Computed values

## tetragonal Ca-Zn-In-Ga compound Ca$_{2}$Zn$_{4}$In$_{3}$Ga [P$\bar{4}$m2]
r²SCAN results
calcium electric field gradient (V$_{zz}$): 1.18 ×10²¹ V/m²
quadrupole asymmetry parameter for calcium: 0.09
Ca NQCC (absolute value): 1.16 MHz
highest Ca NQR frequency: 0.248 MHz
gallium electric field gradient (V$_{zz}$): -4.30 ×10²¹ V/m²
quadrupole asymmetry parameter for gallium: 0.00

## cubic sodium strontium arsenide NaSrAs [F$\bar{4}$3m], (110) surface plane, d$_{slab}$ = 10.1 Å
GGA-PBEsol results
surface formation energy: 0.56 J/m2

## triclinic barium aluminum oxide Ba$_{3}$Al$_{4}$O$_{9}$ [P$\bar{1}$]
r²SCAN results
stiffness coefficient c$_{11}$: 129 GPa
stiffness coefficient c$_{12}$: 55.1 GPa
stiffness coefficient c$_{13}$: 69.3 GPa
stiffness coefficient c$_{22}$: 140 GPa
stiffness coefficient c$_{23}$: 52.5 GPa
stiffness coefficient c$_{33}$: 140 GPa

## monoclinic thallium beryllium fluoride TlBe$_{2}$F$_{5}$ [C2/c], negative charge carriers (e⁻)
HSE06 + spin-orbit coupling results
Seebeck coefficient S at T = 900 K and doping concentration 1e+18 cm⁻³: -609 uV/K
Seebeck coefficient S at T = 900 K and doping concentration 1e+19 cm⁻³: -411 uV/K
Seebeck coefficient S at T = 900 K and doping concentration 1e+20 cm⁻³: -218 uV/K

## film of trigonal SrZn$_{2}$P$_{2}$(0001) on tetragonal HfO$_{2}$(101)
r2SCAN+rVV10 results
W$_{sep}$: 0.834 J/m2
shortest distance across the interface: 2.00 Å
interface dipole (ID): 0.259 eV

## rhombohedral hafnium tantalum carbide HfTaC$_{2}$ [R$\bar{3}$m]
the RPA on formation and cohesion (on r2SCAN's orbitals) results
formation energy from exact exchange plus RPA correlation (EXX+RPA): -0.94 eV/atom
cohesive energy in the random-phase approximation: 8.10 eV/atom

## tetragonal B2 Co5 Ge1 Mn2 [P4/mbm]
r²SCAN results
density of electronic states at ε$_{F}$: 0.46 per eV per atom

## trigonal S1 Se3 W2 [P3m1]
r2SCAN+D3(BJ) results
mass density: 8.875 g/cc
average nearest-neighbor distance: 2.490 Å